Calculated properties

Task: estimate the HSE06+D3 result for Sb4S3Se2Te in P3m1.
Answer: unit cell volume 268.9 Å³ and number of formula units Z 1

Q: What does r2SCAN+rVV10 give for LiBa4BiTe3 in Pbcm?
A: The unit cell volume is 1444 Å³, the number of atoms in the cell is 36 and the volume per atom is 40.12 Å³.

Task: estimate the r²SCAN result for quicklime in P63/mmc.
Answer: unit cell volume (Z = 2) 65.48 Å³

Q: What does r²SCAN give for lutetium pyrogermanate in P43212?
A: The unit cell volume (44 atoms) is 553.4 Å³.

Task: estimate the HISS+SOC result for Ti2TaWN4 in I4/mmm.
Answer: unit cell volume 155.3 Å³ and number of formula units Z 2

Task: estimate the HSE result for Ba2Sc2O5 in Ima2.
Answer: unit cell volume (36 atoms) 584.3 Å³

Q: What does r²SCAN give for RaBaNb2O7 in Cmc21?
A: The unit cell volume (Z = 4) is 672.8 Å³.

Q: What does SOGGA11 give for Na3ClF2 in P-3m1?
A: The unit cell volume (6 atoms) is 114.5 Å³.

Task: estimate the GGA-PBEsol result for Sr2ZrTaO6 in P4/mmm.
Answer: unit cell volume (10 atoms) 135.2 Å³

Q: What does PW91 give for AlB2-type hafnium diboride?
A: The unit cell volume (3 atoms) is 29.96 Å³ and the volume per atom is 9.988 Å³.

Task: estimate the SevenNet-0 (machine-learned potential) result for W4Mo3 in R-3m.
Answer: unit cell volume (hexagonal axes, Z = 3) 338.7 Å³

Task: estimate the HISS result for VWMo2Si8 in P4/mmm.
Answer: unit cell volume 154.7 Å³, number of formula units Z 1 and volume per atom 12.89 Å³

Q: What does PET-MAD-S 1.6 (machine-learned potential) give for Nb2Ni3Co in R-3m?
A: The unit cell volume (hexagonal axes) is 227.6 Å³ and the number of formula units Z is 3.

Task: estimate the GGA-PBEsol result for Cu2FeGeSe4 in Pmn21 (remark: not the ground state).
Answer: unit cell volume (Z = 2) 337.8 Å³ and volume per atom 21.11 Å³

Task: estimate the r²SCAN result for YbAl2O4Cl in P4/mmm.
Answer: unit cell volume 104.9 Å³ and number of atoms in the cell 8

Q: What does r2SCAN+rVV10 give for scandium monotelluride in Fm-3m?
A: The unit cell volume is 201.2 Å³, the number of atoms in the cell is 8 and the volume per atom is 25.15 Å³.